orthorhombic CsTl2F7 (Cmmm, orthorhombic)
functional: DFT-r2SCAN
per-atom electron population of the occupied F(2p) states: 5.6
centroid of the occupied F 2p PDOS (E_VBM = 0): -1.27 eV

CaPd4Zn2In (R-3m)
functional: DFT-r2SCAN
per-atom electron population of the occupied Pd(4d) states: 9.5
occupied Pd 4d band center relative to the Fermi level: -3.10 eV
per-atom electron population of the occupied Zn(3d) states: 10
occupied Zn 3d band center relative to the Fermi level: -7.32 eV
per-atom electron population of the occupied In(5s) states: 1.2
occupied In 5s band center relative to the Fermi level: -6.52 eV

tetragonal SrRh2Ga2 (P4/nmm, tetragonal)
functional: DFT-r2SCAN
per-atom electron population of the occupied Rh(4d) states: 8.6
occupied Rh 4d band center relative to the Fermi level: -2.25 eV
per-atom electron population of the occupied Ga(4s) states: 1.3
occupied Ga 4s band center relative to the Fermi level: -6.66 eV
per-atom electron population of the occupied Ga(4p) states: 2.1
occupied Ga 4p band center relative to the Fermi level: -2.84 eV

Ba2Sr3Zn2 (Cmmm)
functional: DFT-r2SCAN
per-atom electron population of the occupied Ba(5p) states: 6.0
occupied Ba 5p band center relative to the Fermi level: -14.47 eV
per-atom electron population of the occupied Zn(3d) states: 10
occupied Zn 3d band center relative to the Fermi level: -7.13 eV

tetragonal Sc5TiCu4 (P4/mmm, tetragonal)
functional: DFT-r2SCAN
per-atom electron population of the occupied Sc(3d) states: 1.9
occupied Sc 3d band center relative to the Fermi level: -1.67 eV
per-atom electron population of the occupied Ti(3d) states: 2.9
occupied Ti 3d band center relative to the Fermi level: -0.76 eV
per-atom electron population of the occupied Cu(3d) states: 9.7
occupied Cu 3d band center relative to the Fermi level: -3.35 eV

tetragonal Nb4WSi3 (I4/mcm, tetragonal)
functional: DFT-r2SCAN
per-atom electron population of the occupied Nb(4d) states: 4.4
occupied Nb 4d band center relative to the Fermi level: -2.57 eV
per-atom electron population of the occupied W(5d) states: 5.0
occupied W 5d band center relative to the Fermi level: -3.06 eV
per-atom electron population of the occupied Si(3p) states: 2.8
occupied Si 3p band center relative to the Fermi level: -3.87 eV

rhombohedral Sc3Ni7Al2 (R-3m, rhombohedral)
functional: DFT-r2SCAN
per-atom electron population of the occupied Sc(3d) states: 1.9
occupied Sc 3d band center relative to the Fermi level: -2.25 eV
per-atom electron population of the occupied Ni(3d) states: 8.9
occupied Ni 3d band center relative to the Fermi level: -2.15 eV
per-atom electron population of the occupied Al(3p) states: 2.5
occupied Al 3p band center relative to the Fermi level: -3.82 eV

cubic Ba4Nb3VO12 (Im-3m, cubic)
functional: r²SCAN+U
per-atom electron population of the occupied Ba(5p) states: 5.9
occupied Ba 5p band center relative to the Fermi level: -13.58 eV
per-atom electron population of the occupied Nb(4d) states: 2.7
occupied Nb 4d band center relative to the Fermi level: -5.99 eV
per-atom electron population of the occupied V(3d) states: 3.4
occupied V 3d band center relative to the Fermi level: -2.06 eV

Mg4PdPt (C2/m)
functional: DFT-r2SCAN
per-atom electron population of the occupied Pd(4d) states: 9.7
occupied Pd 4d band center relative to the Fermi level: -3.21 eV
per-atom electron population of the occupied Pt(5d) states: 9.5
occupied Pt 5d band center relative to the Fermi level: -3.34 eV

C18H10Cl2N4O4 (P-1)
functional: r²SCAN+rVV10
per-atom electron population of the occupied C(2p) states: 2.6
centroid of the occupied C 2p PDOS (E_VBM = 0): -5.52 eV
per-atom electron population of the occupied H(1s) states: 0.7
centroid of the occupied H 1s PDOS (E_VBM = 0): -6.08 eV
per-atom electron population of the occupied O(2p) states: 4.2
centroid of the occupied O 2p PDOS (E_VBM = 0): -5.26 eV

trigonal BaHf(AsO4)2 (P-3, trigonal)
functional: DFT-r2SCAN
per-atom electron population of the occupied As(4p) states: 1.2
centroid of the occupied As 4p PDOS (E_VBM = 0): -4.50 eV
per-atom electron population of the occupied O(2p) states: 5.0
centroid of the occupied O 2p PDOS (E_VBM = 0): -2.15 eV

CaY2O4 (Cmcm)
functional: DFT-r2SCAN
per-atom electron population of the occupied Y(4d) states: 1.2
centroid of the occupied Y 4d PDOS (E_VBM = 0): -1.99 eV
per-atom electron population of the occupied O(2p) states: 5.0
centroid of the occupied O 2p PDOS (E_VBM = 0): -1.40 eV

SrPd3Ga2 (P6/mmm)
functional: DFT-r2SCAN
per-atom electron population of the occupied Pd(4d) states: 9.4
occupied Pd 4d band center relative to the Fermi level: -3.44 eV
per-atom electron population of the occupied Ga(4s) states: 1.3
occupied Ga 4s band center relative to the Fermi level: -6.89 eV
per-atom electron population of the occupied Ga(4p) states: 2.3
occupied Ga 4p band center relative to the Fermi level: -3.22 eV

tetragonal TaRhIrAl (I-4m2, tetragonal)
functional: DFT-r2SCAN
per-atom electron population of the occupied Al(3p) states: 2.3
occupied Al 3p band center relative to the Fermi level: -4.49 eV

BaLa2MnS5 (I4/mcm)
functional: DFT-r2SCAN
per-atom electron population of the occupied Ba(5p) states: 6.0
centroid of the occupied Ba 5p PDOS (E_VBM = 0): -12.73 eV
per-atom electron population of the occupied La(5d) states: 1.8
per-atom electron population of the occupied La(4f) states: 0.2
centroid of the occupied La 4f PDOS (E_VBM = 0): -1.72 eV
per-atom electron population of the occupied Mn(3d) states: 5.4

orthorhombic Sr2ZnO3 (Immm, orthorhombic)
functional: DFT-r2SCAN
per-atom electron population of the occupied Zn(3d) states: 9.9
centroid of the occupied Zn 3d PDOS (E_VBM = 0): -5.99 eV
per-atom electron population of the occupied O(2p) states: 5.4
centroid of the occupied O 2p PDOS (E_VBM = 0): -2.16 eV